tetragonal OsGa3 (P42/mnm) was studied in vdW-DF-cx, where its unit cell volume (Z = 4) equals 289.7 Å³. tetragonal K2CuAuF6 (I4/mmm) was studied in DFT-LDA, where its volume of the unit cell equals 284.4 Å³ and its number of formula units Z equals 2. NbNiSn (F-43m) was studied in r2SCAN+rVV10, where its unit cell volume equals 211.2 Å³ and its number of atoms in the cell equals 12. orthorhombic Rb5O2Br (Cmcm) was studied in r2SCAN+rVV10, where its unit cell volume equals 994.6 Å³ and its number of formula units Z equals 4. tetragonal Ni2Sb (P4/nmm) was studied in r2SCAN meta-GGA, where its unit-cell volume (Z = 2) equals 86.16 Å³ and its volume per atom equals 14.36 Å³. tetragonal YRh2NiB (P4/mmm) was studied in DFT (PBEsol), where its unit cell volume (5 atoms) equals 68.21 Å³. Within r2SCAN meta-GGA, two-layer pseudowollastonite (CaSiO3) is found to have a unit-cell volume of 792.0 Å³ and a number of formula units Z of 12. Within B3LYP, TiBeCd7Si7As12P4 (P1) is found to have a unit-cell volume of 761.9 Å³, a number of atoms in the cell of 32 and a volume per atom of 23.81 Å³. Within r2SCAN+rVV10, tetragonal ScZnIn2 (P4/mmm) is found to have a unit cell volume (4 atoms) of 79.84 Å³. Within r2SCAN meta-GGA, monoclinic Zr4Nb2Au3C3 (C2/c) is found to have a unit cell volume (48 atoms) of 781.9 Å³. Cs2Ni2CrS4 (Cmcm) was studied in DFT (PBE), where its volume of the conventional unit cell (36 atoms) equals 953.3 Å³. Within DFT (PBEsol), monoclinic Si7C (Cm) is found to have a conventional cell volume of 275.1 Å³, a number of formula units Z of 2 and a volume per atom of 17.20 Å³. orthorhombic HfNb2TaC4 (Pmmm) was studied in r2SCAN-L, where its cell volume (Z = 1) equals 92.24 Å³. Within DFT (PBEsol), Sc5Ti3N8 (R-3m) is found to have a unit cell volume (hexagonal axes, Z = 3) of 495.4 Å³. monoclinic GeHf2O6 (C2) was studied in MACE-MPA-0 (machine-learned potential), where its volume of the unit cell equals 369.4 Å³ and its number of formula units Z equals 2. tetragonal La2NiAl8 (P4/mmm) was studied in SevenNet-0 (machine-learned potential), where its cell volume V equals 222.4 Å³, its number of atoms in the cell equals 11 and its volume per atom equals 20.22 Å³.